Calculations on PtSe2 in R-3m, No. 166 with r2SCAN+rVV10 shifted to the HSE06 gap yield a computed offset of the absorption onset above the band gap of 0.67 eV, an E_onset (direct absorption, α = 10/μm) of 1.56 eV, a direct absorption coefficient at 589 nm of 49 per μm and a photovoltaic efficiency limit of a 0.5 μm film from direct optical transitions of 6.9 %.
With r2SCAN with HSE06 band edges, we obtain for Cr on Al's site in Al3O3N in R-3m (site 9d at 0.5 0 0.5, in the growth that favours it most) (remark: further charges may be stable) an energy of defect formation with the Fermi level at the gap centre of 0.64 eV.